r2SCAN+U+rVV10 gives K2VBr2Cl4 (#87) a n(Cl 3p) per atom summed over filled states of 5.5 and a VBM-referenced center of mass of the occupied Cl 3p partial DOS of -2.07 eV. r2SCAN+rVV10 gives La6PdSe5 (#12) a n(Se 4p) per atom summed over filled states of 4.4 and a barycentre of the filled part of the Se 4p band referenced to the Fermi energy of -4.29 eV. r2SCAN meta-GGA gives AgPdGaF6 (P42nm) a n(Ga 4p) per atom summed over filled states of 0.5, a VBM-referenced center of mass of the occupied Ga 4p partial DOS of -5.86 eV, a n(F 2p) per atom summed over filled states of 5.6 and a VBM-referenced center of mass of the occupied F 2p partial DOS of -4.56 eV. r2SCAN meta-GGA gives Cu3AuIn (#74) a n(Cu 3d) per atom summed over filled states of 9.8, a barycentre of the filled part of the Cu 3d band referenced to the Fermi energy of -2.97 eV, a n(Au 5d) per atom summed over filled states of 9.7, a barycentre of the filled part of the Au 5d band referenced to the Fermi energy of -5.25 eV, a n(In 5s) per atom summed over filled states of 1.3 and a barycentre of the filled part of the In 5s band referenced to the Fermi energy of -6.40 eV. r2SCAN+U gives MnBPO4(OH)2 (#152) a n(P 3p) per atom summed over filled states of 1.1, a VBM-referenced center of mass of the occupied P 3p partial DOS of -6.43 eV, a n(O 2p) per atom summed over filled states of 5.0 and a VBM-referenced center of mass of the occupied O 2p partial DOS of -4.26 eV. r2SCAN meta-GGA gives TiRhIn (P4/mmm) a n(Ti 3d) per atom summed over filled states of 2.8, a barycentre of the filled part of the Ti 3d band referenced to the Fermi energy of -2.12 eV, a n(Rh 4d) per atom summed over filled states of 8.4, a barycentre of the filled part of the Rh 4d band referenced to the Fermi energy of -3.17 eV, a n(In 5s) per atom summed over filled states of 1.0 and a barycentre of the filled part of the In 5s band referenced to the Fermi energy of -6.60 eV. r2SCAN+rVV10 predicts that Pb4HgSe5 (#139) has a n(Pb 6s) per atom summed over filled states of 1.9, a barycentre of the filled part of the Pb 6s band referenced to the Fermi energy of -7.52 eV, a n(Pb 6p) per atom summed over filled states of 1.6, a n(Hg 5d) per atom summed over filled states of 10, a barycentre of the filled part of the Hg 5d band referenced to the Fermi energy of -6.65 eV and a n(Se 4p) per atom summed over filled states of 4.6. r2SCAN meta-GGA predicts that Cu2AuAl (P4/mmm) has a n(Cu 3d) per atom summed over filled states of 9.8, a barycentre of the filled part of the Cu 3d band referenced to the Fermi energy of -3.24 eV, a n(Au 5d) per atom summed over filled states of 9.6, a barycentre of the filled part of the Au 5d band referenced to the Fermi energy of -5.80 eV, a n(Al 3p) per atom summed over filled states of 2.7 and a barycentre of the filled part of the Al 3p band referenced to the Fermi energy of -4.28 eV. r2SCAN meta-GGA predicts that La5Ir3In2 (#199) has a n(La 5d) per atom summed over filled states of 2.1, a barycentre of the filled part of the La 5d band referenced to the Fermi energy of -2.26 eV, a n(La 4f) per atom summed over filled states of 0.2, a barycentre of the filled part of the La 4f band referenced to the Fermi energy of -1.89 eV, a n(Ir 5d) per atom summed over filled states of 8.0 and a barycentre of the filled part of the Ir 5d band referenced to the Fermi energy of -2.64 eV. r2SCAN+rVV10 gives AgICl2 (#12) a n(Ag 4d) per atom summed over filled states of 9.9, a VBM-referenced center of mass of the occupied Ag 4d partial DOS of -2.65 eV, a n(I 5p) per atom summed over filled states of 4.8, a VBM-referenced center of mass of the occupied I 5p partial DOS of -1.99 eV, a n(Cl 3p) per atom summed over filled states of 5.4 and a VBM-referenced center of mass of the occupied Cl 3p partial DOS of -3.81 eV. r2SCAN meta-GGA predicts that Ba4SrSn3O12 (Im-3m) has a n(Ba 5p) per atom summed over filled states of 5.9, a barycentre of the filled part of the Ba 5p band referenced to the Fermi energy of -10.69 eV, a n(Sn 5s) per atom summed over filled states of 0.6, a barycentre of the filled part of the Sn 5s band referenced to the Fermi energy of -5.82 eV, a n(Sn 5p) per atom summed over filled states of 0.9 and a barycentre of the filled part of the Sn 5p band referenced to the Fermi energy of -3.22 eV. r2SCAN meta-GGA gives KAuH (#12) a n(K 3p) per atom summed over filled states of 6.0, a VBM-referenced center of mass of the occupied K 3p partial DOS of -13.83 eV, a n(Au 5d) per atom summed over filled states of 9.8, a VBM-referenced center of mass of the occupied Au 5d partial DOS of -2.98 eV, a n(H 1s) per atom summed over filled states of 1.4 and a VBM-referenced center of mass of the occupied H 1s partial DOS of -3.06 eV. r2SCAN+rVV10 predicts that K2AcSbTe4 (#10) has a n(K 3p) per atom summed over filled states of 6.0, a VBM-referenced center of mass of the occupied K 3p partial DOS of -13.59 eV, a n(Ac 6d) per atom summed over filled states of 1.9, a n(Ac 5f) per atom summed over filled states of 0.4, a VBM-referenced center of mass of the occupied Ac 5f partial DOS of -2.26 eV and a n(Sb 5s) per atom summed over filled states of 2.0. r2SCAN meta-GGA predicts that Ta2CrCo3 (R-3m) has a n(Ta 5d) per atom summed over filled states of 4.1, a barycentre of the filled part of the Ta 5d band referenced to the Fermi energy of -2.61 eV, a n(Cr 3d) per atom summed over filled states of 5.2, a barycentre of the filled part of the Cr 3d band referenced to the Fermi energy of -2.10 eV, a n(Co 3d) per atom summed over filled states of 7.7 and a barycentre of the filled part of the Co 3d band referenced to the Fermi energy of -2.69 eV. r2SCAN meta-GGA gives SrMoO4 (P21/c) a n(Mo 4d) per atom summed over filled states of 3.4, a VBM-referenced center of mass of the occupied Mo 4d partial DOS of -3.35 eV, a n(O 2p) per atom summed over filled states of 4.8 and a VBM-referenced center of mass of the occupied O 2p partial DOS of -1.61 eV. r2SCAN meta-GGA predicts that ScZrSb (I4/mmm) has a n(Sb 5p) per atom summed over filled states of 3.9 and a barycentre of the filled part of the Sb 5p band referenced to the Fermi energy of -3.41 eV.